crystal & symmetry & system & theory & remark & mean lattice thermal conductivity in r2SCAN+U at 300 K [W/(m K)] & lattice thermal conductivity in its worst direction at 300 K by the Boltzmann equation in r2SCAN+U [W/(m K)] & ratio of the best direction's lattice thermal conductivity to the worst's at 300 K by the Boltzmann equation in r2SCAN+U \\
\hline
CdMnSnO4 & P4122, no. 91 & temperature: 300 & Boltzmann equation in r²SCAN+U & without scattering by spins & 7.45 & 7.21 & 1.10 \\